Computed values

Calculations on D019 WCo3 (P63/mmc) (+3% biaxial strain in the (10-10) plane, other dimensions held) with PBEsol+DMFT yield an electronic heat capacity coefficient γ of 22.076 mJ/(mol K²).